First-principles data

Within HISS, Li2TlI3 [P-4m2] is found to have a unit cell volume (6 atoms) of 206.1 Å³ and a volume per atom of 34.35 Å³.
Mg16MnAl12 [Cm] was studied in r²SCAN, where its unit cell volume (Z = 2) equals 1125 Å³.
Within BEEF-vdW, Pu2InGa [P4/mmm] is found to have a cell volume V of 99.14 Å³ and a number of atoms in the cell of 4.
niobium(V) fluoride (NbF5) [C2/m] was studied in r²SCAN+D3, where its unit cell volume equals 659.0 Å³ and its number of formula units Z equals 8.
Within r²SCAN, Na2GeTaO5F [Pc] is found to have a unit cell volume of 223.0 Å³, a number of atoms in the cell of 20 and a volume per atom of 11.15 Å³.
FeNi6 [R-3] was studied in PBEsol, where its unit cell volume (hexagonal axes) equals 220.4 Å³, its number of atoms in the cell equals 21 and its volume per atom equals 10.50 Å³.
Ba2IrCuCd4 [Amm2] was studied in SevenNet-l3i5 (machine-learned potential), where its cell volume equals 432.7 Å³ and its number of formula units Z equals 2.
Si2GeSn [P3m1] was studied in MACE-MPA-0 (machine-learned potential), where its unit cell volume equals 197.4 Å³ and its number of formula units Z equals 2.
RuWO5 [I4mm] was studied in PET-OMat-S (machine-learned potential), where its unit cell volume equals 245.2 Å³, its number of atoms in the cell equals 14 and its volume per atom equals 17.51 Å³.
PbHg5Se6 [C2/m] was studied in MACE-MPA-0 (machine-learned potential), where its conventional cell volume equals 644.3 Å³ and its number of formula units Z equals 2.
NiAlO(AsO4) [P-1] was studied in r²SCAN+U, where its unit cell volume (Z = 4) equals 328.6 Å³.
calcium metal (Ca) [I4/mmm] was studied in MEAM (force field) (remark: doubtful), where its unit-cell volume equals 85.94 Å³ and its number of atoms in the cell equals 2.
Within r²SCAN, WO2 [Pnma] is found to have a unit cell volume of 142.3 Å³ and a number of formula units Z of 4.
YNiSb2 [P4/nmm] was studied in r²SCAN, where its cell volume (Z = 2) equals 178.3 Å³.
Within PBE, PtNiAl3 [P3m1] is found to have a cell volume V of 75.72 Å³ and a number of atoms in the cell of 5.
Within PBEsol, LiMgAuSn [F-43m] is found to have a conventional cell volume of 287.4 Å³, a number of atoms in the cell of 16 and a volume per atom of 17.96 Å³.
Within MACE-MPA-0 (machine-learned potential), HfGeSi4N8 [Pm] is found to have a volume of the conventional unit cell of 165.9 Å³, a number of formula units Z of 1 and a volume per atom of 11.85 Å³.
Within vdW-DF3-opt2, LaIr2Zn2 [I4/mmm] is found to have a volume of the unit cell (Z = 2) of 183.8 Å³.
Within LAK, BaHgO2 [P6_3/mmc] is found to have a cell volume (8 atoms) of 196.1 Å³ and a volume per atom of 24.51 Å³.
HgZnSeTe [P3m1] was studied in Stillinger-Weber (force field), where its cell volume V equals 110.8 Å³, its number of formula units Z equals 1 and its volume per atom equals 27.70 Å³.
Co2PtTiSi2 [P-4m2] was studied in r²SCAN, where its conventional cell volume equals 85.57 Å³, its number of formula units Z equals 1 and its volume per atom equals 14.26 Å³.
cristobalite-type phosphoryl nitride [I2_12_12_1] was studied in r²SCAN, where its volume of the conventional unit cell (Z = 4) equals 149.3 Å³ and its volume per atom equals 12.44 Å³.
In2Ga3PAs4 [Imm2] was studied in r²SCAN, where its unit cell volume equals 487.7 Å³ and its number of formula units Z equals 2.
Within PET-OMAD-S (machine-learned potential), NaLiScSbS4 [P2/m] is found to have a unit cell volume (Z = 1) of 158.3 Å³.
BaSiP2 [C2/c] was studied in r²SCAN+rVV10, where its unit cell volume equals 1570 Å³ and its number of formula units Z equals 16.
Within r²SCAN+rVV10, Ba2RhIrN2 [I4/mmm] is found to have a conventional cell volume (12 atoms) of 253.7 Å³ and a volume per atom of 21.14 Å³.
Within r²SCAN+SOC, BaSr2Cd [I4/mmm] is found to have a volume of the unit cell of 749.0 Å³ and a number of formula units Z of 4.
Within r²SCAN, Th3Pt3Sb4 [I-43d] is found to have a volume of the conventional unit cell of 980.0 Å³ and a number of formula units Z of 4.
Within AM05, ScTiCu4ZnAl [P4/mmm] is found to have a cell volume (Z = 1) of 109.4 Å³ and a volume per atom of 13.67 Å³.
Within r²SCAN+U, vanadium(IV) oxide (VO2) [Cm] is found to have a unit cell volume (30 atoms) of 292.8 Å³.
half-Heusler LuNiSb [F-43m] was studied in LDA, where its cell volume V (12 atoms) equals 227.6 Å³ and its volume per atom equals 18.97 Å³.
CoAs2O6 [P-31m] was studied in r²SCAN+U, where its unit-cell volume equals 89.46 Å³ and its number of formula units Z equals 1.